r2SCAN with HSE06 band edges gives substitutional C on the As site in cubic ordered GaAs0.875P0.125 in F-43m (4a site at x = 0, y = 0, z = 0, growth conditions giving the lowest defect formation energy) a formation energy with Fermi level at valence band top (charge 0) of 2.14 eV and a formation energy with Fermi level at valence band top (charge -1) of 2.17 eV.